Calculated properties

Formula	Space group	System	Functional	Remark	Result
Sr14Ni7O27	Immm	-	r²SCAN+U	-	maximum local magnetic moment 0.94 μB; saturation magnetization 0.04 T; unsigned degree of spin polarisation at E_F 99 %; ferromagnetic stabilization energy relative to the lowest competing magnetic order 4 meV per magnetic atom
stannite-type Cu2HgSnS4	-	n-type carriers	HSE06 + SOC	-	maximum PF/τ at 300 K 1.3 ×10¹⁰ W/(m K² s); maximum PF/τ at 600 K 3.6 ×10¹⁰ W/(m K² s); maximum PF/τ at 900 K 7.3 ×10¹⁰ W/(m K² s)
Y4AlSe2	Cmcm	-	r²SCAN+rVV10	-	ρ_calc 4.89 g cm⁻³; energy relative to competing phases 33 meV atom⁻¹; E_coh 5.09 eV per atom; density of states at the Fermi level 0.65 per eV per atom
V2Se9	C2/c	at 300 K	r²SCAN+rVV10	-	lattice thermal conductivity 1.4 W m-1 K-1; isotopically pure lattice thermal conductivity 1.5 W m-1 K-1; lattice thermal conductivity of a polycrystal with 100 nm grains 1.1 W m-1 K-1; thermal diffusivity α (lattice only) 0.92 mm²/s; volumetric specific heat at constant volume 1.57 MJ/(m³ K); specific-heat-weighted anharmonic phonon linewidth in percent of frequency 2.2
Cd2Sn2AsSb3	C2	+3% uniaxial strain along [100]	SevenNet-l3i5 (machine-learned potential)	-	lowest optical phonon frequency at Γ (imaginary shown as negative) 29.79 cm⁻¹
Cu2ScAlCl8	C2	-	r²SCAN+D3(BJ)	doubtful	electron effective mass m* 5.83 m_0
In0.8125Ga0.1875As0.6875P0.3125/In0.25Al0.6875Ga0.0625As0.9375P0.0625, (001) orientation, at the in-plane lattice constant of InP	-	-	HSE06 + SOC	-	electron barrier from the first layer into the second layer 0.763 eV; hole barrier from the first layer into the second layer 0.225 eV; theoretical band gap E_g of the first layer 0.728 eV; theoretical band gap E_g of the second layer 1.72 eV
RhPt3Pd3	R-3	-	DFT-HSE06	-	density of electronic states g(E) within roughly 0.4 eV on either side of the Fermi level 1.184 states/eV per atom